First-principles data

r2SCAN run on orthorhombic Sc3MnC4 (Immm) finished: net magnetic moment = 0.00 μB/formula unit
r2SCAN run on orthorhombic Y4B (Cmcm) (remark: the magnetic order is undecided) finished: total spin moment = 2.38 μB per formula unit